compound, space group, system, method, result, observed
Ru2Ga3, No. 139, uniaxial strain ε = +0.75% along [100], PBEsol+DMFT, linear specific heat coefficient γ 4.520 mJ/(mol K²), -
Eu2RhH7, No. 15, -, r²SCAN, E above hull 0.0 meV atom⁻¹; atomisation energy per atom 3.23 eV atom⁻¹; N(EF) 0.11 per eV per atom; bare Sommerfeld coefficient 2.5 mJ/(mol K²); ρ_calc 6.15 g/cm3, -
BaCaSi2, No. 26, -, r²SCAN, E above hull 68 meV atom⁻¹; atomisation energy per atom 3.87 eV atom⁻¹; N(EF) 0.36 per eV per atom; bare Sommerfeld coefficient 3.44 mJ/(mol K²); ρ_calc 3.46 g/cm3, -
alumina (Al2O3), No. 61, -, r²SCAN, CV at 50 K 1.5 J/(mol K); CV at 100 K 13.5 J/(mol K); CV at 200 K 51.5 J/(mol K); CV at 298 K 79.0 J/(mol K); CV at 600 K 110.0 J/(mol K); CV at 1000 K 119.0 J/(mol K), "Al2O3 (α, corundum, R-3c): heat capacity = 79.04 J/(mol K) (298 K)"
Sc3NiAl3Si2, No. 189, -, PBEsol+DMFT, linear specific heat coefficient γ 9.891 mJ/(mol K²), -
CaGaAs, No. 63, -, r²SCAN, E above hull 0.0 meV atom⁻¹; atomisation energy per atom 3.55 eV atom⁻¹; N(EF) 0.04 per eV per atom; bare Sommerfeld coefficient 0.30 mJ/(mol K²); ρ_calc 4.35 g/cm3, -
V12PdGe3, No. 47, -, r²SCAN, E above hull 11 meV atom⁻¹; atomisation energy per atom 4.81 eV atom⁻¹; N(EF) 1.11 per eV per atom; bare Sommerfeld coefficient 41.8 mJ/(mol K²); ρ_calc 7.25 g/cm3, -
CaRhP, No. 131, -, PBEsol+DMFT, linear specific heat coefficient γ 4.659 mJ/(mol K²), -